r²SCAN+rVV10 run on AgInGa2Cl8 (P-3) finished: unit-cell volume = 312.0 Å³, number of atoms in the cell = 12
SevenNet-l3i5 (machine-learned potential) run on MoAu2Cu (P4mm) finished: unit-cell volume (4 atoms) = 64.01 Å³, volume per atom = 16.00 Å³
PBE+D3(BJ) run on Sn4AsP3 (Pm-3m) finished: unit-cell volume = 173.1 Å³, number of atoms in the cell = 8
WC run on Sr2RuHgO6 (C2/m) finished: unit-cell volume (Z = 2) = 275.2 Å³
r2SCAN run on MoCo8 (I4/mmm) finished: unit-cell volume = 204.1 Å³, number of atoms in the cell = 18, volume per atom = 11.34 Å³
PBEsol run on full-Heusler MnFe2Ge (remark: not the ground state) finished: unit-cell volume = 178.9 Å³, number of atoms in the cell = 16
LDA run on Pt2Si (diplatinum silicide) (P6_3/mmc) finished: unit-cell volume = 86.91 Å³, number of formula units Z = 2
r2SCAN run on BeUO4 (Cmcm) finished: unit-cell volume (Z = 4) = 294.2 Å³, volume per atom = 12.26 Å³